DFT results

Task: estimate the r2SCAN+U result for Ra3Ta2VO9 (space group P-3m1).
Answer: electron effective mass 1.30 m_0

Q: What does r2SCAN+rVV10 give for Na6ICl5 (space group C2/m)?
A: The electron effective mass is 0.39 m_0.

Task: estimate the r2SCAN meta-GGA result for HgCd(CO3)2 (space group C2/c).
Answer: electron effective mass 0.57 m_0

Task: estimate the r2SCAN+rVV10 result for C10H8ClN3O2 (space group P-1).
Answer: electron effective mass 17.00 m_0

Q: What does r2SCAN meta-GGA give for LiLuNiSi (space group F-43m)?
A: The electron effective mass is 0.62 m_0.

Task: estimate the r2SCAN meta-GGA result for Rb2CuAgH4 (space group Fddd).
Answer: electron effective mass 0.40 m_0

Task: estimate the vdW-DF-cx result for BaSrRhH5 (space group Imm2).
Answer: electron effective mass 0.66 m_0

Task: estimate the r2SCAN meta-GGA result for GaPO3Se (space group P1).
Answer: electron effective mass 0.48 m_0

Task: estimate the HSE06 hybrid DFT result for SrSnN2O8 (space group C2/m).
Answer: electron effective mass 0.69 m_0

Task: estimate the r2SCAN meta-GGA result for Ca2NBr (space group R-3m).
Answer: electron effective mass 0.61 m_0

Q: What does r2SCAN+rVV10 give for Bi2CuUS6 (space group R3)?
A: The electron effective mass is 2.40 m_0.

Task: estimate the r2SCAN+rVV10 result for C11H14BCoF4 (space group Cc).
Answer: electron effective mass 1.70 m_0

Task: estimate the r2SCAN meta-GGA result for KIn(CO3)2 (space group R-3).
Answer: electron effective mass 0.96 m_0

Q: What does r2SCAN meta-GGA give for La2Th2S7 (space group Imm2)?
A: The electron effective mass is 0.61 m_0.

Q: What does r2SCAN meta-GGA give for Ca2LaTaO6 (space group R-3)?
A: The electron effective mass is 0.79 m_0.

Q: What does r2SCAN meta-GGA give for Y4Hf3O12 (space group P-1)?
A: The electron effective mass is 2.60 m_0.